DFT results

Q: What does band alignment in G0W0 (on r2SCAN's bands) give for trigonal RbNa2InP2O8(01-11) [P-3] (remark: about 1.2 eV more on a face of like energy; a learned potential puts a cut that couldn't be used 0.08 J/m² lower)?
A: The surface ionisation energy by G0W0 at the most stable face is 7.65 eV and the surface electron affinity by G0W0 at the most stable face is 0.37 eV.